First-principles data

Within DFT-r2SCAN, Rh₃GaAl₂ (P4/mmm, no. 123) is found to have an interband ε2 averaged over 800–2500 nm of 19.
Within DFT-r2SCAN, Sc₄ZnC₂Sb (P6̄m2, no. 187) is found to have an interband ε2 averaged over 800–2500 nm of 28.
BaMgZn₂Al₂ (P3̄m1, no. 164) was studied in DFT-r2SCAN, where its interband ε2 averaged over 800–2500 nm equals 23.
Within DFT-r2SCAN, Ca2Pt8P (Amm2) is found to have an interband ε2 averaged over 800–2500 nm of 47.